DFT results

r2SCAN+rVV10 with HSE06 band edges run on CdIn4P4Se (space group R3m), antisite P on the Se sublattice, in the growth that favours it most finished: formation energy with Fermi level in mid gap = 0.45 eV
r2SCAN+rVV10 run on Cu2HgGeTe2Se2 (space group C2) finished: states at the Fermi level = 0.010 per eV per atom
DFT-HSE06 run on Mn2FeTi3(PO4)6 (space group R3) finished: theoretical least direct gap = 1.09 eV
DFT-r2SCAN run on W2Mn3Si (space group R-3m) finished: field gradient Vzz (Si) = -4.35 ×10²¹ V/m², field gradient's asymmetry (Si) = 0.00
DFT-HSE06 run on BiSb3Te6 (space group R-3m), N-for-Te substitution, site 18h at 0.16 0.84 0.12 finished: transition level above valence band (0/-1) = 0.00 eV, transition level below conduction band (0/-1) = 0.52 eV
r2SCAN+rVV10 run on a-Hf0.74Lu0.18Ti0.08O1.91 (remark: a learned potential made the glass) finished: density = 9.202 g/cm³, Young's modulus = 148.108 GPa, mean coordination of the cations = 6.453, mean bond length = 2.129 Å, formation energy = -3.715 eV/atom
DFT-r2SCAN run on YRuAl (space group Pnma) finished: interband ε2 (0.5 eV) = 67, interband ε2 (0.75 eV) = 46, interband ε2 (1 eV) = 45, interband ε2 (1.25 eV) = 41, interband ε2 (1.5 eV) = 37, interband ε2 (2 eV) = 29
DFT-r2SCAN run on Ba2Pt6GaSi (space group R-3m) (remark: metallic, and in good metals electrons carry most of the heat) finished: bulk over shear modulus = 3.85, longitudinal sound speed = 3.63 km/s, transverse sound speed = 1.59 km/s, mean sound speed = 1.80 km/s, Debye temperature = 193 K, minimum lattice thermal conductivity = 0.49 W/(m K)